First-principles data

According to r2SCAN with the coupling to phonons, rhombohedral Ga4Al5 intermetallic (R-3m, rhombohedral) (spin-orbit: if heavy) has a Sommerfeld coefficient γ in r2SCAN, with any correction for spin-orbit coupling of 12.95 mJ/(mol K²). At the r2SCAN with the coupling to phonons level, hexagonal TbPdCu4 intermetallic (P-6m2, hexagonal) (spin-orbit: if heavy) shows a Sommerfeld coefficient γ in r2SCAN, with any correction for spin-orbit coupling of 9.30 mJ/(mol K²). According to Eliashberg theory (on r2SCAN's linear response, with PBEsol's spin-orbit correction), orthorhombic Li6BaPt6 intermetallic (Immm, orthorhombic) has a Sommerfeld coefficient γ in r2SCAN, with any correction for spin-orbit coupling of 11.32 mJ/(mol K²), a superconducting temperature by anisotropic Eliashberg theory in r2SCAN, with any correction for spin-orbit coupling of 0.0 K, an electron-phonon coupling λ in r2SCAN, with any correction for spin-orbit coupling of 0.28, a superconducting temperature by isotropic Eliashberg theory in r2SCAN, with any correction for spin-orbit coupling of 0.0 K, a product of λ and the phonons' mean square energy of 84 meV² and a logarithmic mean energy of the phonons that couple in r2SCAN, with any correction for spin-orbit coupling of 12.1 meV. At the r2SCAN with the coupling to phonons level, hexagonal As1 P5 Ru6 Ti6 (P-62m, hexagonal) (spin-orbit: if heavy) shows a Sommerfeld coefficient γ in r2SCAN, with any correction for spin-orbit coupling of 171.05 mJ/(mol K²). According to r2SCAN with the coupling to phonons, tetragonal LiCdIn2 intermetallic (P4/mmm, tetragonal) (spin-orbit: if heavy) has a Sommerfeld coefficient γ in r2SCAN, with any correction for spin-orbit coupling of 4.84 mJ/(mol K²).